When Ca2SnZn3 (space group Fmmm, no. 69) is calculated with r2SCAN meta-GGA, the Ca-3d N(E_F) per eV per Ca atom is 0.43, the Zn-3d N(E_F) per eV per Zn atom is 0.005, the Sn-5s N(E_F) per eV per Sn atom is 0.013 and the Sn-5p N(E_F) per eV per Sn atom is 0.33.
When AgCuHgSnSe4 (space group I-4) is calculated with r²SCAN+rVV10, the Ag-4d N(E_F) per eV per Ag atom is 0.004, the Cu-3d N(E_F) per eV per Cu atom is 0.012, the Hg-5d N(E_F) per eV per Hg atom is 0.001, the Sn-5s N(E_F) per eV per Sn atom is 0.00, the Sn-5p N(E_F) per eV per Sn atom is 0.00 and the Se-4p N(E_F) per eV per Se atom is 0.008.